Calculated properties

Q: What does r2SCAN+rVV10 give for TlSrTbBr6 [No. 163]?
A: The effective mass of holes in the a–b plane is 0.77 mₑ and the m*_h,∥c is 0.86 mₑ.

Task: estimate the r2SCAN+rVV10 result for CrSb2S4Br [No. 12].
Answer: hole effective mass along [010] 0.40 mₑ, hole effective mass at 10° from the c* axis 1.3 mₑ and hole band mass in a direction inclined at 10° to [100] 3.1 mₑ

Task: estimate the r2SCAN+rVV10 result for KErTe4 [No. 125].
Answer: effective mass of holes in the a–b plane 0.25 mₑ and m*_h,∥c 21 mₑ

Task: estimate the r2SCAN+rVV10 result for Cu5(NH3)4(CN)6 [P21/c].
Answer: hole effective mass at 23° from the a* axis 1.8 mₑ, hole effective mass along [010] 3.0 mₑ and effective mass of holes at an angle of 2° to [10−1] 26 mₑ

Task: estimate the r2SCAN result for Tb3GaO6 [No. 36].
Answer: m*_h,∥c 0.83 mₑ, hole effective mass along [010] 8.4 mₑ and effective hole mass parallel to a 12 mₑ

Q: What does r2SCAN give for Eu3SbO7 [No. 63]?
A: The hole effective mass along [010] is 2.2 mₑ, the effective hole mass parallel to a is 3.2 mₑ and the m*_h,∥c is 3.9 mₑ.

Q: What does r2SCAN give for tetragonal spinel lithium zinc niobate [No. 95]?
A: The effective mass of holes in the a–b plane is 4.0 mₑ and the m*_h,∥c is 1.9 mₑ.

Q: What does r2SCAN give for BaCa2(CO3)2F2 [No. 63]?
A: The m*_h,∥c is 2.0 mₑ, the effective hole mass parallel to a is 9.5 mₑ and the hole effective mass along [010] is 15 mₑ.

Q: What does r2SCAN+rVV10 give for C5H6O3 [No. 19]?
A: The effective hole mass parallel to a is 6.8 mₑ and the m*_h,∥c is 44 mₑ.

Task: estimate the r2SCAN+U result for Zn2VO4 [Imma].
Answer: effective hole mass parallel to a 2.3 mₑ, hole effective mass along [010] 14 mₑ and m*_h,∥c 25 mₑ

Q: What does r2SCAN give for magnesium scandium sulfide [No. 62]?
A: The effective hole mass parallel to a is 0.36 mₑ, the hole effective mass along [010] is 0.75 mₑ and the m*_h,∥c is 1.2 mₑ.

Task: estimate the r2SCAN result for ScPaTiO6 [No. 163].
Answer: effective mass of holes in the a–b plane 7.1 mₑ and m*_h,∥c 0.94 mₑ

Q: What does r2SCAN+rVV10 give for Ge3TeSe2 [No. 156]?
A: The effective mass of holes in the a–b plane is 0.26 mₑ and the m*_h,∥c is 1.0 mₑ.

Task: estimate the r2SCAN+rVV10 result for YAlSe3 [Ama2].
Answer: effective hole mass parallel to a 0.90 mₑ, hole effective mass along [010] 1.8 mₑ and m*_h,∥c 2.5 mₑ

Q: What does r2SCAN give for strontium nitride fluoride [No. 166]?
A: The effective mass of holes in the a–b plane is 4.5 mₑ.

Task: estimate the r2SCAN+U result for MgMn(CO3)2 [No. 148].
Answer: effective mass of holes in the a–b plane 5.9 mₑ